Calculated properties

1. ordered K0.25Li0.75TaO3 (Im-3): SevenNet-l3i5 (machine-learned potential) cell volume V 457.2 Å³, number of atoms in the cell 40, volume per atom 11.43 Å³
2. Y(OH)3 (P6_3/m): GGA-PBE unit-cell volume (14 atoms) 124.5 Å³